r²SCAN+U gives Cu2O5S (C2/m) a conventional cell volume (Z = 4) of 381.8 Å³. DFT-r2SCAN predicts that Pb16AuTi15O48 (I4mm) has a conventional cell volume of 2133 Å³, a number of formula units Z of 2 and a volume per atom of 13.33 Å³.